formula & symmetry & theory & result \\
\hline
W2CoRh5 & Amm2 & r2SCAN meta-GGA & magnetisation 0.18 T; spin polarisation at Fermi level -29 % \\
Na$_3$Np$_3$ZrS$_8$ & R$\bar{3}$m & r2SCAN meta-GGA & magnetisation 0.38 T \\
ordered Ba$_{0.2}$Sr$_{0.1}$Ca$_{0.7}$ & Cmmm & r2SCAN meta-GGA & magnetisation 0.005 T; spin polarisation at Fermi level -8 % \\
K$_2$Cu$_2$VTe$_4$ & C222 & r²SCAN+rVV10 & magnetisation 0.046 T; spin polarisation at Fermi level 100 % \\
La$_5$Ag$_2$Al & I4/mcm & r2SCAN meta-GGA & magnetisation 0.036 T; spin polarisation at Fermi level 3 % \\
FePdAu & Cmcm & r2SCAN meta-GGA & magnetisation 0.90 T; spin polarisation at Fermi level -62 % \\
Ba$_3$Mg$_2$ & P4/mmm & r2SCAN meta-GGA & magnetisation 0.008 T; spin polarisation at Fermi level -17 % \\
Nb$_2$MnRh$_3$ & Cmmm & r2SCAN meta-GGA & magnetisation 0.27 T; spin polarisation at Fermi level -49 % \\